Task: estimate the DFT (r2SCAN) result for amorphous SiO2/HfO2 with a mixed-oxide dipole layer (75% Cs, 25% Sm) (remark: a learned potential made the glass).
Answer: thickness increment Δt 3.65 angstrom and per-cation energy referenced to the corresponding crystalline oxide -1.32 eV